Calculated properties

1. Sr6YMn(BO3)6 (space group P-1): r²SCAN+U electron occupation of the 4d subshell per yttrium atom 1.1, occupied Y 4d band center relative to the valence band maximum -3.97 eV, electron occupation of the 3d subshell per manganese atom 4.9, occupied Mn 3d band center relative to the valence band maximum -3.82 eV, electron occupation of the 2p subshell per boron atom 1.0, occupied B 2p band center relative to the valence band maximum -4.92 eV
2. Ti2SnP (space group R3m): r²SCAN electron occupation of the 3d subshell per titanium atom 3.1, DOS-weighted average of E − E$_F$ over occupied Ti 3d states -2.20 eV, electron occupation of the 5s subshell per tin atom 1.5, DOS-weighted average of E − E$_F$ over occupied Sn 5s states -7.59 eV, electron occupation of the 5p subshell per tin atom 2.8, DOS-weighted average of E − E$_F$ over occupied Sn 5p states -2.94 eV
3. Rh$_4$Sb$_4$Sr$_3$ (space group I-43m, no. 217): r²SCAN electron occupation of the 4d subshell per rhodium atom 8.6, DOS-weighted average of E − E$_F$ over occupied Rh 4d states -2.77 eV, electron occupation of the 5s subshell per antimony atom 1.6, DOS-weighted average of E − E$_F$ over occupied Sb 5s states -10.26 eV, electron occupation of the 5p subshell per antimony atom 3.8, DOS-weighted average of E − E$_F$ over occupied Sb 5p states -3.64 eV
4. AlGa$_2$Ir$_3$ (space group P4/mmm, no. 123): r²SCAN electron occupation of the 3p subshell per aluminum atom 2.1, DOS-weighted average of E − E$_F$ over occupied Al 3p states -5.77 eV